At the r²SCAN+rVV10 level, Ni(C₂H₃N)₂Br₂·4H₂O (P2₁/c) (remark: the magnetic order is undecided) shows a magnetic moment of 2.00 μB per formula unit.